Simulation summary

Calculations on PdSnTe in F-43m, cubic with r²SCAN yield a conventional cell volume (12 atoms) of 295.9 Å³.
With PET-OMat-S (machine-learned potential), we obtain for NbC (niobium monocarbide) in P-6m2, hexagonal a unit cell volume (Z = 1) of 23.51 Å³.
With GGA-PBE, we obtain for CdSb-type zinc monoarsenide a unit-cell volume (16 atoms) of 321.4 Å³.
With MACE-MPA-0 (machine-learned potential), we obtain for BiLa₂NiO₆ in P4/mmm, tetragonal a unit cell volume (10 atoms) of 145.8 Å³ and a volume per atom of 14.58 Å³.